[PBEsol] AgNiCu2 [Pmm2]: Poisson's ratio from the Hill-averaged bulk and shear moduli = 0.371, polycrystalline longitudinal elastic wave velocity vl = 4.776 km/s, vt (polycrystal) = 2.160 km/s, elastic-constant Debye temperature TD = 313.1 K
[PBEsol] TaNi [P21/m]: Poisson's ratio from the Hill-averaged bulk and shear moduli = 0.360, polycrystalline longitudinal elastic wave velocity vl = 4.727 km/s, vt (polycrystal) = 2.208 km/s, elastic-constant Debye temperature TD = 308.0 K
[r2SCAN] pyrite-type ruthenium disulfide: Poisson's ratio from the Hill-averaged bulk and shear moduli = 0.209, polycrystalline longitudinal elastic wave velocity vl = 7.633 km/s, vt (polycrystal) = 4.629 km/s, elastic-constant Debye temperature TD = 619.3 K
[optB88-vdW] LiAuTe [F-43m]: Poisson's ratio from the Hill-averaged bulk and shear moduli = 0.353, polycrystalline longitudinal elastic wave velocity vl = 3.041 km/s, vt (polycrystal) = 1.449 km/s, elastic-constant Debye temperature TD = 168.6 K
[r2SCAN] NbRu4Al [F-43m]: Poisson's ratio from the Hill-averaged bulk and shear moduli = 0.410, polycrystalline longitudinal elastic wave velocity vl = 5.735 km/s, vt (polycrystal) = 2.240 km/s, elastic-constant Debye temperature TD = 305.8 K
[WC] barium titanate [Pm-3m], fixed BaTaO3 cell: Poisson's ratio from the Hill-averaged bulk and shear moduli = 0.204, polycrystalline longitudinal elastic wave velocity vl = 6.861 km/s, vt (polycrystal) = 4.183 km/s, elastic-constant Debye temperature TD = 576.9 K; vs experiment: unstrained BaTiO3 (P4mm): Poisson's ratio = 0.325 (298 K), longitudinal speed of sound = 5.64 km/s, transverse speed of sound = 3160 m/s (298 K, poled ceramic, constant D (piezoelectrically stiffened))